DFT results

- film of CaTe (100) [Fm-3m] on Gd2Ti2O7 (100) [Fd-3m]: r2SCAN+rVV10 with HSE06 band edges (remark: 4f levels left out) valence-band offset (film minus the substrate) 2.96 eV, conduction-band offset (film minus the substrate) 0.495 eV
- P42/mnm GeO2(110) on C2/m Ga2O3(100): r2SCAN+rVV10 with HSE06 band edges valence-band offset (film minus the substrate) -2.18 eV, conduction-band offset (film minus the substrate) -2.60 eV
- film of Bi2MgO6 (100) [P42/mnm] on AlN (10-10) [P63mc]: r2SCAN+rVV10 with HSE06 band edges valence-band offset (film minus the substrate) -0.61 eV, conduction-band offset (film minus the substrate) -5.19 eV
- F-43m CdTe(110) on I-42d CuAlS2(110): r2SCAN+rVV10 with HSE06 band edges valence-band offset (film minus the substrate) 0.58 eV, conduction-band offset (film minus the substrate) -1.26 eV
- film of MgF2 (110) [P42/mnm] on AlN (10-10) [P63mc]: r2SCAN+rVV10 with HSE06 band edges valence-band offset (film minus the substrate) -4.07 eV, conduction-band offset (film minus the substrate) -0.08 eV
- film of ZrO2 (111) [Fm-3m] on K2S3 (110) [Cmc21]: r2SCAN+rVV10 with HSE06 band edges valence-band offset (film minus the substrate) -2.50 eV, conduction-band offset (film minus the substrate) 0.13 eV
- film of Pr2O3 (0001) [P-3m1] on SnO2 (100) [P42/mnm]: r2SCAN+rVV10 with HSE06 band edges (remark: 4f levels left out) valence-band offset (film minus the substrate) -0.240 eV, conduction-band offset (film minus the substrate) 2.10 eV
- P42/mnm MgF2(100) on C2/c Lu2SiO5(20-1), fit 2: r2SCAN+rVV10 with HSE06 band edges valence-band offset (film minus the substrate) -3.25 eV, conduction-band offset (film minus the substrate) -0.131 eV
- film of ThS2 (011) [Pnma] on BaTiO3 (110) [P4mm]: r2SCAN+rVV10 with HSE06 band edges valence-band offset (film minus the substrate) 1.90 eV, conduction-band offset (film minus the substrate) 0.261 eV
- film of SrF2 (111) [Fm-3m] on CaMg2N2 (0001) [P-3m1]: r2SCAN+rVV10 with HSE06 band edges valence-band offset (film minus the substrate) -6.64 eV, conduction-band offset (film minus the substrate) -0.878 eV
- film of AlP (110) [F-43m] on CuAlS2 (110) [I-42d], coincidence cell 3: r2SCAN+rVV10 (remark: this method missed its lab check) valence-band offset (film minus the substrate) -0.15 eV, conduction-band offset (film minus the substrate) -0.52 eV
- film of Dy2O3 (110) [Ia-3] on PbSe (110) [Fm-3m]: r2SCAN+rVV10 with HSE06 band edges (remark: 4f levels left out) valence-band offset (film minus the substrate) -2.33 eV
- film of CuGaTe2 (103) [I-42d] on AgGaSe2 (103) [I-42d]: r2SCAN+rVV10 (remark: not checked against measurements) valence-band offset (film minus the substrate) 0.82 eV, conduction-band offset (film minus the substrate) 0.61 eV
- film of PtS (110) [P42/mmc] on ZnGa2O4 (111) [Fd-3m]: r2SCAN+rVV10 with HSE06 band edges valence-band offset (film minus the substrate) 1.73 eV, conduction-band offset (film minus the substrate) -1.12 eV
- F-43m SiC(100) on Fm-3m LiF(100): r2SCAN+rVV10 with HSE06 band edges valence-band offset (film minus the substrate) 6.64 eV, conduction-band offset (film minus the substrate) -2.99 eV
- film of MgNb2O6 (010) [Pbcn] on Al2O3 (01-12) [R-3c]: r2SCAN+rVV10 with HSE06 band edges valence-band offset (film minus the substrate) -0.66 eV, conduction-band offset (film minus the substrate) -3.67 eV
- I4/mmm Cs2HgO2(001) on P4/nmm BaHCl(001): r2SCAN+rVV10 with HSE06 band edges valence-band offset (film minus the substrate) 1.96 eV, conduction-band offset (film minus the substrate) 0.938 eV
- film of BaF2 (111) [Fm-3m] on CaF2 (110) [Fm-3m], coincidence cell 2: r2SCAN+rVV10 with HSE06 band edges valence-band offset (film minus the substrate) 0.430 eV, conduction-band offset (film minus the substrate) -0.227 eV
- film of CdS (110) [F-43m] on TiS2 (0001) [P-3m1]: r2SCAN+rVV10 with HSE06 band edges valence-band offset (film minus the substrate) -0.41 eV, conduction-band offset (film minus the substrate) 1.09 eV
- film of GeTe (11-20) [R3m] on Si3N4 (11-20) [P63/m]: r2SCAN+rVV10 with HSE06 band edges valence-band offset (film minus the substrate) 3.04 eV, conduction-band offset (film minus the substrate) -2.04 eV
- film of LaNbO4 (010) [C2/c] on HfSiO4 (110) [I41/amd]: r2SCAN+rVV10 with HSE06 band edges valence-band offset (film minus the substrate) 0.84 eV, conduction-band offset (film minus the substrate) -1.19 eV
- P63/m Ba4Ta2O9(10-12) on I41/amd ScPO4(100): r2SCAN+rVV10 with HSE06 band edges valence-band offset (film minus the substrate) 2.42 eV, conduction-band offset (film minus the substrate) 1.31 eV
- film of ZnTe (110) [F-43m] on CdSnP2 (110) [I-42d], coincidence cell 2: r2SCAN+rVV10 with dielectric-dependent hybrid r2SCAN band edges (remark: not checked against measurements) valence-band offset (film minus the substrate) 0.13 eV, conduction-band offset (film minus the substrate) 1.14 eV
- F-43m BN(100) on C2/m In2Ge2O7(010): r2SCAN+rVV10 with HSE06 band edges valence-band offset (film minus the substrate) 2.46 eV, conduction-band offset (film minus the substrate) 4.38 eV
- film of AlP (110) [F-43m] on ZnGeN2 (010) [Pna21]: r2SCAN+rVV10 with HSE06 band edges valence-band offset (film minus the substrate) 0.99 eV, conduction-band offset (film minus the substrate) -0.01 eV
- Pna21 LiB3O5(100) on Ia-3 Gd2O3(110): r2SCAN+rVV10 with HSE06 band edges (remark: 4f levels left out) valence-band offset (film minus the substrate) -1.67 eV, conduction-band offset (film minus the substrate) 1.35 eV
- Fddd RuAl2(101) on Pnma Ca2Ge(001), fit 2: r2SCAN+rVV10 with HSE06 band edges valence-band offset (film minus the substrate) 0.418 eV, conduction-band offset (film minus the substrate) 0.317 eV
- film of ZnS (110) [F-43m] on Lu2O3 (110) [Ia-3]: r2SCAN+rVV10 with HSE06 band edges valence-band offset (film minus the substrate) 1.90 eV, conduction-band offset (film minus the substrate) -0.42 eV
- film of NaCl (100) [Fm-3m] on Bi2OS2 (001) [P4/nmm]: r2SCAN+rVV10 with HSE06 band edges valence-band offset (film minus the substrate) -2.32 eV, conduction-band offset (film minus the substrate) 3.43 eV
- film of CdZnTe2 (001) [P-4m2] [zincblende (100)] on InAs (100) [F-43m], coincidence cell 3: r2SCAN+rVV10 with dielectric-dependent hybrid r2SCAN band edges (remark: not checked against measurements) valence-band offset (film minus the substrate) -0.02 eV, conduction-band offset (film minus the substrate) 1.50 eV
- R-3m NaErS2(0001) on P-3m1 Ag2BaS2(0001): r2SCAN+rVV10 with HSE06 band edges (remark: 4f levels left out) valence-band offset (film minus the substrate) -0.946 eV, conduction-band offset (film minus the substrate) 0.205 eV
- film of BiOF (001) [P4/nmm] on Li2CN2 (101) [I4/mmm]: r2SCAN+rVV10 with HSE06 band edges valence-band offset (film minus the substrate) -2.15 eV, conduction-band offset (film minus the substrate) -2.87 eV